Calculated properties

YMo2Ge2C (P4/mmm, no. 123); DFT (r2SCAN); field gradient Vzz (Ge): 2.09 ×10²¹ V/m²; field gradient's asymmetry (Ge): 0.00; quadrupole coupling size (Ge): 9.89 MHz; highest NQR line (Ge): 1.65 MHz; field gradient Vzz (C): 2.89 ×10²¹ V/m²; field gradient's asymmetry (C): 0.00
PrAgSn (P63mc, no. 186); DFT (r2SCAN); wavelength (dip in reflectance): 400 nm; reflectance (dip in reflectance): 45 %
Sc4Al3Ge (Pmm2); DFT (r2SCAN); volume: 21 Å³ per atom
2H-silver gallium oxide; phonons at Γ and the response to a field (r2SCAN); static permittivity, as AMSET was given it: 10.6; polar phonon's effective energy: 64 meV
Hf3CuZn12 (P4/mmm); DFT (r2SCAN); unscreened plasma energy of free electrons: 4.69 eV; least unscreened plasma energy over polarisations: 3.05 eV; lowest plasmon: 14.27 eV; plasmonic quality −ε1/ε2 at 633 nm: 0.45; sunlight absorbed by an opaque piece: 37 %; daylight through a 10 nm film: 27 %
BaPdGe3 (I4mm, no. 107); DFT (r2SCAN); shear modulus: 37.7 GPa; Young's modulus: 96.8 GPa; Poisson ratio: 0.28; density: 7.03 g/cm³; hydrostatic bulk modulus: 74.6 GPa; universal anisotropy index: 0.08
Cd7ZnTe8 (F-43m); r2SCAN+rVV10; isochoric specific heat at 298 K: 0.208 J/(g K)
CrAsS3 (C2/m, no. 12); r2SCAN+rVV10; barrier to sliding: 4.68 meV/Å²; barrier to sliding, at the harder gap if there are two: 4.68 meV/Å²